| compound | symmetry | case | functional | result |
|---|---|---|---|---|
| zinc phosphorus triselenide(0001) surface | R-3 | against: water | HSE06, with the vacuum from r2SCAN+rVV10 | surface HSE06 ionization potential 6.06 eV; surface HSE06 electron affinity 3.69 eV |
| uranyl sulfate(001) surface | P2_1/c | - | HSE06, with the vacuum from r2SCAN+rVV10 | surface HSE06 ionization potential 9.50 eV; surface hybrid-functional (HSE06) electron affinity at the most stable facet 5.16 eV |
| ScAlAs2(102) surface | I-42d | - | HSE06, with the vacuum from r2SCAN+rVV10 | surface HSE06 ionization potential 5.74 eV; surface hybrid-functional (HSE06) electron affinity at the most stable facet 3.82 eV |